With r²SCAN+rVV10, we obtain for monoclinic BiGeTaO₆ in Cc, no. 9 a unit cell volume (36 atoms) of 416.9 Å³. Calculations on FrCs2Ag3Sb2 in R-3m with DFT-HSE06 yield a unit cell volume (hexagonal axes, 24 atoms) of 935.7 Å³.